1. Sr3SiO5 (space group P4/ncc): r2SCAN+U ΔSCF, scaled to measurement lowest Ce³⁺ 4f–5d absorption energy 2.95 eV, Ce³⁺ 5d–4f emission energy 2.49 eV
2. K2PbAs2O7 (space group R32): DFT-r2SCAN volume per atom 17.9 A^3/atom
3. VMn2Ru (space group F-43m): DFT-r2SCAN Mn–Mn nearest-neighbor distance 2.61 Å, nearest-neighbour V–Ru distance 2.61 Å
4. Tm2NCl3 (space group C2/m): r2SCAN+rVV10 n(Tm 5d) per atom summed over filled states 1.4, occupied Tm 5d band center relative to the valence band maximum -2.77 eV, n(N 2p) per atom summed over filled states 4.1, occupied N 2p band center relative to the valence band maximum -1.16 eV, n(Cl 3p) per atom summed over filled states 5.4, occupied Cl 3p band center relative to the valence band maximum -3.53 eV
5. Co3PtAl2 (space group Cm): TM (remark: doubtful: it includes the strain energy of another functional's geometry) heat of formation -0.31 eV per atom
6. Cu2SiO3 (space group Cmc21), -1.6% biaxial strain in the (100) plane: rVV10 lowest ω_opt(Γ) (< 0 if imaginary) 56.89 cm⁻¹
7. NaLiNb2S4 (space group P-3m1): DFT-HSE06 calculated direct band gap 2.106 eV
8. CaAuAlSi2 (space group I-4m2): DFT-PBEsol lowest ω_opt(Γ) (< 0 if imaginary) -103.0 cm⁻¹
9. Ti3Mo2 (space group R-3m), +1% biaxial strain in the (0001) plane: DFT-PBEsol (remark: without LO-TO splitting) highest optical phonon frequency at Γ 250 cm⁻¹
10. HgAsO3 (space group P-31m): DFT-r2SCAN mh* (ab plane) 1.9 m₀, hole effective mass along [001] 0.37 m₀
11. ScNbO4 (space group C2/c): DFT-r2SCAN self-trapping energy EST for electrons 0.52 eV, self-trapped electron level depth 1.37 eV, depth of the self-trapped electron level on Nb 1.37 eV
12. Ir2PtNi (space group Pmmm): DFT-r2SCAN near-Fermi-level density of states (DOS, window half-width ≈ 0.2 eV) 1.185 states/eV per atom, mean magnitude of the group velocity on the Fermi surface 3.215 10⁵ m/s
13. CsSm(CO3)2 (space group C2/c), missing Cs atom (v_Cs): r2SCAN with HSE06 band edges (remark: further charges may be stable) ZPL (e⁻ capture at q = 0) 4.53 eV, reorganisation energy λ for electron capture by a centre of charge 0 1.56 eV, ⟨ħω⟩ (e⁻ capture, initial q = 0) 83 meV, classical activation energy for non-radiative electron capture by a centre of charge 0 1.41 eV, photoluminescence peak energy for radiative recombination of a conduction-band electron with the defect in charge state 0 2.97 eV, luminescence band width at room temperature for capture of an electron by the defect with charge 0 0.88 eV
14. ordered Ga0.5Al0.5I2 (space group Pna21): r2SCAN with the gap of HSE06, with independent particles Im(ñ) of the film at 193 nm 1.21, 193 nm refractive index (RI) of the film 2.17
15. ZrSeS (space group P3m1): r2SCAN+rVV10 root-mean-square displacement of Zr along one axis at 298 K 0.100 Å, root-mean-square displacement of Se along one axis at 298 K 0.095 Å, root-mean-square displacement of S along one axis at 298 K 0.095 Å
16. tetrahedrite Cu12Sb4S13: DFT-r2SCAN magnetic moment per atom 0.07 μB/atom